DFT results

Compound & Space group & Method & Result \\
\hline
Zn$_{8}$PdSc$_{3}$ & R3m, rhombohedral & r2SCAN & elastic constant (C11) 181 GPa; elastic constant (C12) 64.2 GPa; elastic constant (C13) 58.5 GPa; elastic constant (C33) 171 GPa; elastic constant (C44) 56.7 GPa; elastic constant (C14) -4.5 GPa \\
Gd$_{2}$Ge$_{2}$O$_{7}$ & P4$_{1}$2$_{1}$2, tetragonal & r2SCAN and HSE06 & elastic constant (C11) 247 GPa; elastic constant (C12) 97.3 GPa; elastic constant (C13) 81.7 GPa; elastic constant (C33) 270 GPa; elastic constant (C44) 36.1 GPa; elastic constant (C66) 49.9 GPa \\